DFT results

Formula  Functional  Remark  Static dielectric constant
a-Ge–Si–Te–Se (25 at.% Ge, 6 at.% Si, 41 at.% Te and 28 at.% Se)  DFT-r2SCAN  a learned potential made the glass  13.698
amorphous Si51Al38P11 oxide  DFT-r2SCAN  a learned potential made the glass  5.143
a-As–Se (28 at.% As and 72 at.% Se)  DFT-r2SCAN  a learned potential made the glass  9.960
a-Ge–Si–S (40 at.% Ge, 23 at.% Si and 37 at.% S)  DFT-r2SCAN  a learned potential made the glass  11.652
a-Hf0.65Y0.27Sc0.08Ox  DFT-r2SCAN  a learned potential made the glass  21.122
amorphous In63Sn32Mg5 oxide  DFT-r2SCAN  a learned potential made the glass  15.795
a-ZrAlOx (Zr:Al = 89:11)  DFT-r2SCAN  a learned potential made the glass  21.4
amorphous Al87La13 oxide  DFT-r2SCAN  a learned potential made the glass  10.775